Formula, Functional, Maximum dynamically screened moment of a d shell in the paramagnetic state [Bohr magnetons], Maximum instantaneous local moment of a d shell [Bohr magnetons], Ratio of the quasiparticle effective mass to the band mass
cubic perovskite SrNbO3, PBEsol+DMFT, 0.200, 1.493, 1.230